crystal	space group	functional	result
orthorhombic Al2InPtSn2Sr3	Amm2, orthorhombic	DFT-r2SCAN	cell volume V 469.5 Å³; number of atoms in the cell 18; volume per atom 26.08 Å³
orthorhombic Au2Cu3Ga2Ni	Amm2, orthorhombic	MACE-MPA-0 (machine-learned potential)	volume of the unit cell (16 atoms) 228.9 Å³
trigonal Al2Au2HfNi2Zr	P3m1, trigonal	PET-OMat-S (machine-learned potential)	unit-cell volume 133.1 Å³; number of atoms in the cell 8
spinel O4V3	-	MACE-MPA-0 (machine-learned potential)	cell volume (Z = 8) 646.2 Å³; volume per atom 11.54 Å³
cubic Ba2FeH6	Fm-3m, cubic	DFT-PBEsol	volume of the conventional unit cell (Z = 4) 465.7 Å³; volume per atom 12.94 Å³
orthorhombic Li2Se3U	Cmmm, orthorhombic	DFT-r2SCAN	unit cell volume (Z = 2) 300.8 Å³
rhombohedral Bi2O6PbSn	R3, rhombohedral	PET-OMat-S (machine-learned potential)	unit-cell volume (hexagonal axes) 489.9 Å³; number of atoms in the cell 30; volume per atom 16.33 Å³
tetragonal Ag4Ga	I4/m, tetragonal	r2SCAN+rVV10	volume of the unit cell (Z = 2) 166.8 Å³
CsCl-type RhY	-	r2SCAN+D3	cell volume (Z = 1) 39.20 Å³; volume per atom 19.60 Å³
Sc2Mo	Cmme	DFT-r2SCAN	cell volume (12 atoms) 255.0 Å³
monoclinic BiGe2Sb3Te8	Cm, monoclinic	rev-vdW-DF2	conventional cell volume (Z = 2) 854.2 Å³; volume per atom 30.51 Å³
rhombohedral B3F3O3	R3, rhombohedral	r2SCAN+D4	volume of the unit cell (hexagonal axes) 356.4 Å³; number of atoms in the cell 27
V4MoIr5	P4/mmm	MACE-MPA-0 (machine-learned potential)	unit cell volume 140.4 Å³; number of atoms in the cell 10
rhombohedral Al7Ta6	R-3m, rhombohedral	SevenNet-l3i5 (machine-learned potential)	unit cell volume (hexagonal axes) 642.0 Å³; number of atoms in the cell 39
trigonal CdHgSSe	P3m1, trigonal	DFT-PBEsol	unit cell volume 107.5 Å³; number of formula units Z 1
orthorhombic AlInO5Sr2	Pbcn, orthorhombic	DFT-r2SCAN	cell volume 1050 Å³; number of formula units Z 8